Computed values

Calculations on Ir3Au [Cmmm] (on the lattice of Pt3Au) with r²SCAN yield a near-Fermi-level density of states (DOS, window half-width ≈ 0.2 eV) of 1.520 states/eV per atom, an orientationally averaged unscreened plasma frequency of 6.628 eV and an orientationally averaged ρλ figure of merit of 5.210 10⁻¹⁶ Ω m².
Calculations on SnAu2SbBi2 [Cm, no. 8] (under 1 GPa) with r²SCAN yield a near-Fermi-level density of states (DOS, window half-width ≈ 0.2 eV) of 0.300 states/eV per atom.
Calculations on Gd2N [R-3m, no. 166] with PBEsol yield a near-Fermi-level density of states (DOS, window half-width ≈ 0.2 eV) of 0.815 states/eV per atom, an average Fermi velocity of 2.649 10⁵ m/s, a spin polarization near the Fermi level of -50.85 % and a largest single-site spin moment (m_max) of 7.004 μ_B.
Calculations on chrome carbide (0001) [R-3c, no. 167] (film thickness 4.5 Å) with PBEsol yield a near-Fermi-level density of states (DOS, window half-width ≈ 0.2 eV) of 0.847 states/eV per atom, a spin polarization near the Fermi level of 5.19 % and a largest single-site spin moment (m_max) of 0.559 μ_B.
With r²SCAN, we obtain for Co4Ag3 [R-3m, no. 166] a near-Fermi-level density of states (DOS, window half-width ≈ 0.2 eV) of 0.589 states/eV per atom, a spin polarization near the Fermi level of -57.47 % and a largest single-site spin moment (m_max) of 1.994 μ_B.
With BEEF-vdW, we obtain for Ca3ZnO [Pm-3m, no. 221] (ε_biax = +2% in the (110) plane, all other strains zero) a near-Fermi-level density of states (DOS, window half-width ≈ 0.2 eV) of 0.613 states/eV per atom, a strain energy per atom of 5.555 meV/atom and an average in-plane normal stress (+ tensile, − compressive) of 1.961 GPa.
Calculations on Hf2SnN [R-3m, no. 166] with LDA yield a near-Fermi-level density of states (DOS, window half-width ≈ 0.2 eV) of 0.489 states/eV per atom and an average Fermi velocity of 5.896 10⁵ m/s.
Calculations on Ba2Pt3CuSn4 [P-4m2] (at 1.5 GPa) with r²SCAN yield a near-Fermi-level density of states (DOS, window half-width ≈ 0.2 eV) of 0.469 states/eV per atom.
With r²SCAN, we obtain for Nb2V2CN3 [P2/m] a near-Fermi-level density of states (DOS, window half-width ≈ 0.2 eV) of 0.436 states/eV per atom.
Calculations on Nb5Mo3 [P4/mmm, no. 123] with LDA (remark: doubtful: the k-mesh, or the interpolation on it, may be too coarse) yield a near-Fermi-level density of states (DOS, window half-width ≈ 0.2 eV) of 0.750 states/eV per atom.
Calculations on TiNbMo2 [Pm, no. 6] with LDA yield a near-Fermi-level density of states (DOS, window half-width ≈ 0.2 eV) of 1.001 states/eV per atom and an average Fermi velocity of 4.189 10⁵ m/s.
With optB88-vdW, we obtain for InHf4N4 [I4/m] a near-Fermi-level density of states (DOS, window half-width ≈ 0.2 eV) of 0.357 states/eV per atom.